DFT results

| crystal | space group | case | theory | result |
|---|---|---|---|---|
| orthorhombic AlCu | #63 | - | r2SCAN meta-GGA | density of states within about 0.2 eV of the Fermi level 0.249 states/eV per atom; mean Fermi velocity 10.75 10⁵ m/s |
| monoclinic Mn2VZrHf2Si4 | #8 | +1.6% uniaxial strain along [010] | HSE06 hybrid DFT | density of states within about 0.2 eV of the Fermi level 0.357 states/eV per atom; energy relative to the unstrained cell 2.648 meV/atom; uniaxial stress, positive in tension 3.300 GPa |
| NbCuAl | I4mm | - | HISS | density of states within about 0.2 eV of the Fermi level 0.301 states/eV per atom; mean Fermi velocity 6.533 10⁵ m/s |
| hexagonal InV2C | #194 | - | DFT-LDA | density of states within about 0.2 eV of the Fermi level 0.600 states/eV per atom |
| Pt3Cd | P-6m2 | - | HSEsol | density of states within about 0.2 eV of the Fermi level 0.803 states/eV per atom; mean Fermi velocity 5.008 10⁵ m/s |
| tetragonal Sn2NiPd | #123 | - | HSE06 hybrid DFT | density of states within about 0.2 eV of the Fermi level 0.387 states/eV per atom; mean Fermi velocity 7.460 10⁵ m/s |
| monoclinic BiGaNa | #12 | - | TM | density of states within about 0.2 eV of the Fermi level 0.120 states/eV per atom |
| BaLaTi2C5 | P4/mmm | - | DFT (PBEsol) | density of states within about 0.2 eV of the Fermi level 0.448 states/eV per atom; shear modulus (Hill average) 54.96 GPa; Young's modulus (Hill average) 143.7 GPa; elastic constant C11 270.9 GPa; elastic constant C12 52.29 GPa; elastic constant C13 88.68 GPa |